Simulation summary

Formula, Symmetry, Case, Functional, Result
monoclinic Cl4 Ru1 Y4, C2/c, -, r²SCAN+rVV10, hole mass (along c) 0.71 m_e; hole mass (along b) 7.2 m_e; hole mass (along a) 7.3 m_e
monoclinic C7H7AsO4, P21/c, -, r²SCAN+rVV10, field gradient Vzz (As) -41.0 ×10²¹ V/m²; field gradient's asymmetry (As) 0.72; quadrupole coupling size (As) 308 MHz; highest NQR line (As) 167 MHz
tetragonal Ag1 Ga9 Y2, P4/mmm, -, r²SCAN, interband ε2 (3 eV) 14; interband ε2 (5 eV) 5.3
zinc-blende CdTe, F-43m, F on Te's site, r²SCAN+rVV10 with HSE06 band edges, zero phonon line (hole capture at charge -1) 0.83 eV; relaxation energy (hole capture at charge -1) 0.40 eV; mean phonon energy (hole capture at charge -1) 13 meV; lower bound on the Huang Rhys factor (hole capture at charge -1) 31.1; classical barrier to nonradiative capture (hole capture at charge -1) 0.11 eV; emission peak if radiative (hole capture at charge -1) 0.42 eV
monoclinic Al2 Br8 Cd1, C2/m, -, r²SCAN+rVV10, mean electron mass 0.66 m_e
orthorhombic As3 Co2 Mn3 Rh1, Amm2, -, r²SCAN, mean Bader charge (Mn) 0.91 e; mean Bader charge (Co) 0.01 e; mean Bader charge (Rh) -0.52 e; mean Bader charge (As) -0.74 e
MgScNi, -, "(001) film, about 8 Å thick (on the ordered crystal's own axes)", HSEsol+SOC, work function 3.7 eV
rhombohedral In1 Pt8 Y3, R3m, -, r²SCAN, interband ε2 (3 eV) 15; interband ε2 (5 eV) 6.7